Calculations on a sheet of SnPS3 (space group R-3) (1 layer) with rev-vdW-DF2 yield a cleaving energy of 0.25 J m⁻².

Calculations on Mg2PI (space group R-3m, #166) with GLLB-SC yield an average electron effective mass of 0.32 m_0.

Calculations on Ca2NaN (space group R-3m, #166) with r2SCAN yield an E_f of -0.66 eV per atom.

Calculations on Cr2CoO8 (space group P-1, #2) with r2SCAN+U yield a volumetric mass density of 3.32 g cm⁻³ and an energy relative to the most stable decomposition products of 143 meV atom⁻¹.

With r2SCAN with the coupling to phonons, we obtain for α-Pt2Si a r2SCAN Sommerfeld coefficient of 2.10 mJ/(mol K²).

Calculations on LaScS3 (space group Pnma) with r2SCAN+rVV10 yield a lowest zone-center optical phonon frequency of 58 cm⁻¹, a frequency of the highest optical mode at the Γ point (LO–TO splitting included) of 397 cm⁻¹, a lowest polar transverse optical phonon frequency ω_TO of 84 cm⁻¹ and a birefringence Δn at zero frequency of 0.19.

Calculations on NbCrN2 (space group P-6m2) with r2SCAN yield a near-Fermi-level density of states (DOS, window half-width ≈ 0.2 eV) of 0.558 states/eV per atom, a ⟨v_F⟩ of 2.015 10⁵ m/s, a spin polarisation in the vicinity of the Fermi level of 82.88 % and a maximum spin magnetic moment on a single atom of 1.035 Bohr magnetons.

Calculations on Ca3Pd4In4 (space group I-43m) with PBEsol with the coupling to phonons yield a Sommerfeld coefficient of 10.71 mJ/(mol K²).